First-principles data

At the r2SCAN+rVV10 with HSE06 band edges level, Cl on O's site in C9H6CrO3 (space group P21/m) (site 4f at 0.43 0.06 0.28, in equilibrium with the phases into which the crystal would decompose) shows a formation energy in the +1 charge state with the Fermi level at the valence band maximum of 1.51 eV, a formation energy in the 0 charge state with the Fermi level at the valence band maximum of 3.13 eV and a formation energy in the -1 charge state with the Fermi level at the valence band maximum of 6.55 eV. At the r2SCAN with HSE06 band edges level, P(N) in hexagonal Ba₃IrC₃N₃ (space group #176) (in the growth that favours it most) shows a formation energy in the 0 charge state with the Fermi level at the valence band maximum of 1.84 eV, a formation energy in the -1 charge state with the Fermi level at the valence band maximum of 3.02 eV and a formation energy in the -2 charge state with the Fermi level at the valence band maximum of 4.82 eV. At the r2SCAN with HSE06 band edges level, Si vacancy in Al4SiO8 (space group C2/m) (in the growth that favours it most) (remark: further charges may be stable) shows a formation energy in the +1 charge state with the Fermi level at the valence band maximum of 6.25 eV, a formation energy in the 0 charge state with the Fermi level at the valence band maximum of 7.65 eV, a formation energy in the -1 charge state with the Fermi level at the valence band maximum of 9.62 eV, a formation energy in the -2 charge state with the Fermi level at the valence band maximum of 11.75 eV, a formation energy in the -3 charge state with the Fermi level at the valence band maximum of 14.28 eV and a formation energy in the -4 charge state with the Fermi level at the valence band maximum of 18.63 eV. According to r2SCAN+rVV10 with HSE06 band edges, Vac(H) in monoclinic C₂₂H₃₄Cu₂I₂O₄S₄ (space group #12) (site 8j at 0.19 0.2 0.02, in equilibrium with the phases into which the crystal would decompose) has a formation energy in the 0 charge state with the Fermi level at the valence band maximum of 1.54 eV and a formation energy in the -1 charge state with the Fermi level at the valence band maximum of 4.78 eV. According to r2SCAN with HSE06 band edges, S(Cl) in orthorhombic CdSbS₂Cl (space group #62) (in the growth that favours it most) (remark: further charges may be stable) has a formation energy in the -1 charge state with the Fermi level at the valence band maximum of 1.56 eV. At the r2SCAN+rVV10 with HSE06 band edges level, Al(Zn) in orthorhombic ZnTbCsSe₃ (space group #63) (in the growth that favours it most) (remark: further charges may be stable) shows a formation energy in the +1 charge state with the Fermi level at the valence band maximum of -1.52 eV and a formation energy in the -1 charge state with the Fermi level at the valence band maximum of 4.14 eV. At the r2SCAN with HSE06 band edges level, Vac(Ca) in rhombohedral Ga₂CaAs₂ (space group #166) (in the growth that favours it most) (remark: further charges may be stable) shows a formation energy in the -2 charge state with the Fermi level at the valence band maximum of 0.04 eV. At the r2SCAN+rVV10 with HSE06 band edges level, Seᵢ in monoclinic CdMg₂Se₃ (space group #9) (in the growth that favours it most) shows a formation energy in the +2 charge state with the Fermi level at the valence band maximum of 0.47 eV, a formation energy in the +1 charge state with the Fermi level at the valence band maximum of 1.09 eV, a formation energy in the 0 charge state with the Fermi level at the valence band maximum of 1.73 eV, a formation energy in the -1 charge state with the Fermi level at the valence band maximum of 4.46 eV and a formation energy in the -2 charge state with the Fermi level at the valence band maximum of 7.37 eV.